Computed values

compound & symmetry & theory & lowest plasmon energy (best-conducting or mean polarization) [eV] \\
\hline
rhombohedral Mg$_3$Zr$_{12}$N$_{16}$ & No. 166 & r2SCAN, for the best-conducting or the mean polarisation & 0.77 \\